First-principles data

[r²SCAN+rVV10] C3H3AgN2 (Pbca): mean electron effective mass = 1.30 electron masses
[r2SCAN] Ni2IrS4 (Imma): states at the Fermi level per eV per atom of its element (Ni 3d) = 0.71, states at the Fermi level per eV per atom of its element (Ir 5d) = 0.62, states at the Fermi level per eV per atom of its element (S 3p) = 0.49
[r2SCAN] Li2Ba2RuO6 (C2/m): nearest neighbours (Li–O) = 1.82 Å, nearest neighbours (Ru–O) = 1.91 Å, nearest neighbours (Ba–O) = 2.82 Å
[r2SCAN] MnCe2RaS5 (I4/mcm): magnetisation = 0.11 T
[HSE06] Mo2YBa3O9 (Cm): computed least direct gap = 1.60 eV
[PBE0+SOC] GaCdInF6 (P312): computed smallest direct gap = 4.693 eV
[HSE06+SOC] 1T-TiSe2 (P-3m1), electrons in the conduction band: highest power factor over relaxation time (300 K) = 12 ×10¹⁰ W/(m K² s), highest power factor over relaxation time (600 K) = 36 ×10¹⁰ W/(m K² s), highest power factor over relaxation time (900 K) = 51 ×10¹⁰ W/(m K² s)
[SevenNet-0 (machine-learned potential)] Al2Ga5As4Sb3 (R3m): formation energy = -0.27 eV per atom
[r2SCAN] Ga4Sc3Ca (P4/mmm): shear modulus = 37.1 GPa, Young's modulus = 94.8 GPa, Poisson ratio = 0.28, density = 4.76 g/cm³, hydrostatic bulk modulus = 71.2 GPa, universal anisotropy index = 3.3
[r²SCAN+rVV10 with HSE06 band edges] RuAl(110)/GaS monolayer junction (remark: this method failed a lab check: a barrier's change between two contacts, against spectra): electron barrier = 0.879 eV, hole barrier = 2.395 eV
[r²SCAN shifted to the HSE06 gap] LiCsSi2O5 (P2_1): onset of direct absorption at 1 per μm = 7.06 eV, computed onset above band gap = 0.40 eV, onset of direct absorption at 10 per μm = 8.44 eV, direct absorption at 589 nm = 0.00 per μm, efficiency of an ideal solar cell 0.5 μm thick by direct absorption = 0.0 %
[r2SCAN] VZrO4F (C2/m): shear modulus = 43.9 GPa, Young's modulus = 118 GPa, Poisson ratio = 0.35, density = 3.97 g/cm³, hydrostatic bulk modulus = 128 GPa, universal anisotropy index = 2.1